First-principles data

| compound | space group | method | remark | result |
|---|---|---|---|---|
| Hf<sub>2</sub>Co<sub>2</sub>SnSb | P321 | r2SCAN+DMFT at 600 K with no U on the anions and a fixed double counting, paramagnetic, from the conductivity under 0.5 eV | - | DMFT plasma frequency from the optical conductivity below 0.5 eV 2.02 eV |
| Ba<sub>2</sub>SrB<sub>2</sub>S<sub>6</sub> | C2/m | r2SCAN+rVV10 | - | shortest B–S bond length 1.81 angstrom; shortest Sr–S bond length 2.88 angstrom; shortest Ba–S bond length 3.27 angstrom |
| BiMgIO<sub>6</sub> | P312 | r2SCAN shifted to the HSE06 gap | - | refractive index in the long-wavelength limit 2.09; optical permittivity ε<sub>opt</sub> 4.37; refractive index n (λ = 589 nm) 2.17; birefringence Δn at long wavelengths 0.015; birefringence (λ = 589 nm) 0.019; reciprocal dispersive power 16 |
| Nd<sub>4</sub>Os<sub>6</sub>O<sub>19</sub> | I23 | r²SCAN | 4f levels left out | energy above the convex hull 2 meV atom⁻¹; ρ<sub>calc</sub> 9.33 g/cm3; net moment of the non-4f electrons 2 μB per formula unit; ΔE<sub>f</sub> with SOC -2.030 eV per atom |